Calculated properties

Sr3Bi2Se6 (R-3m)
functional: r²SCAN shifted to the HSE06 gap + spin-orbit coupling
refractive index at 589 nm (across c): 3.54
refractive index at 589 nm (along c): 3.37

Na3Ni2RuO6 (C2/m)
functional: r²SCAN+U shifted to the HSE06 gap
refractive index at 589 nm (perpendicular to the ab plane): 2.24
refractive index at 589 nm (along b): 3.24
refractive index at 589 nm (along a): 3.28

NaCuF3 (P21/c)
functional: r²SCAN shifted to the HSE06 gap
refractive index at 589 nm (at 21° from a): 1.53
refractive index at 589 nm (along b): 1.54
refractive index at 589 nm (at 11° from c): 1.58

RbTlCuCl5 (C2/c)
functional: r²SCAN+rVV10 shifted to the HSE06 gap
refractive index at 589 nm (along b): 1.40
refractive index at 589 nm (at 38° from a): 1.70
refractive index at 589 nm (at 16° from c): 2.07